First-principles data

We ran r2SCAN on TiRhPt4 in C2/m and found that its elastic constant (C46) is -28.4 GPa.
We ran r2SCAN on NaCaLaF6 in P3 and found that its lattice constant a is 6.056 Å, its lattice constant c is 3.758 Å, its density is 4.396 g/cm³, its mean distance to the nearest neighbour is 2.336 Å, its shortest distance from Na to its first shell of neighbours is 2.310 Å and its longest distance from Na to its first shell of neighbours is 2.343 Å.
We ran HSE06 on Zn(NO3)2·2H2O(100) in P21/c (O termination above H, from the bulk band edges) and found that its surface ionization energy is 9.00 eV.
We ran optB86b-vdW on HfNbMo in Imma and found that its density of states within about 0.2 eV of the Fermi level is 1.014 states/eV per atom.
We ran HSE06 on an iron-on-gallium substitution in InGaN2 in I-42d and found that its transition level above valence band (+1/0) is 0.07 eV and its transition level below conduction band (+1/0) is 1.43 eV.
When ThIrSi3 in I4mm is calculated with r2SCAN, the shear modulus is 66.0 GPa, the Young's modulus is 172 GPa, the Poisson ratio is 0.31, the density is 9.54 g/cm³, the hydrostatic bulk modulus is 147 GPa and the universal anisotropy index is 0.06.
We ran r2SCAN with HSE06 band edges on a vanadium-on-calcium antisite defect in calcium pyrovanadate (Ca2V2O7) in C2/m and found that its zero phonon line (electron capture at charge +2) is 2.47 eV, its relaxation energy (electron capture at charge +2) is 0.68 eV, its mean phonon energy (electron capture at charge +2) is 84 meV, its lower bound on the Huang Rhys factor (electron capture at charge +2) is 8.2, its classical barrier to nonradiative capture (electron capture at charge +2) is 1.16 eV and its emission peak if radiative (electron capture at charge +2) is 1.79 eV.
We ran r2SCAN+rVV10 on C9H11IO3 in P-1 and found that its distance to the next valence band is 0.08 eV.
We ran r2SCAN on Hf3TiC4 in Cmmm and found that its electrons per atom (filled shells, Hf 5d) is 2.8, its electrons per atom (filled shells, Ti 3d) is 2.6, its band centre from the Fermi level (filled shells, Ti 3d) is -2.75 eV, its electrons per atom (filled shells, C 2p) is 3.3 and its band centre from the Fermi level (filled shells, C 2p) is -2.87 eV.
When Rb2TlTaO4 in I-4 is calculated with r2SCAN + spin-orbit coupling, the valence spin splitting is 79 meV and the conduction spin splitting is 0.00 meV.
When CaZnOSe in Cmc21 is calculated with r2SCAN, the electron mass (along a) is 0.23 m_e, the electron mass (along b) is 0.25 m_e and the electron mass (along c) is 0.32 m_e.
When BiNiO(AsO4) in P-1 is calculated with r2SCAN+U, the density is 6.71 g/cm³ and the energy above competing phases is -12 meV/atom.